Calculated properties

[rVV10] HfZrSe2Te2 in P2/m: unit-cell volume (6 atoms) = 173.4 Å³
[DFT-r2SCAN] Zr6SnGeSi2 in Amm2: volume of the conventional unit cell = 398.6 Å³, number of formula units Z = 2
[r²SCAN+rVV10] Ba5Ru2O9I2 in R-3m: unit cell volume (hexagonal axes) = 2336 Å³, number of atoms in the cell = 108
[DFT-r2SCAN] Co2NbSi in Fm-3m: unit cell volume = 201.0 Å³, number of atoms in the cell = 16
[DFT-r2SCAN] LuB2C in Pbam: unit cell volume (16 atoms) = 161.3 Å³
[PBE0] BaCuSF in P4/nmm: cell volume (Z = 2) = 153.2 Å³
[DFT-r2SCAN] Ti3Pt5 intermetallic in Ibam: unit cell volume (Z = 4) = 492.2 Å³
[PET-OMAD-S (machine-learned potential)] CsTlNaYCl6 in F-43m: unit cell volume (40 atoms) = 1178 Å³, volume per atom = 29.44 Å³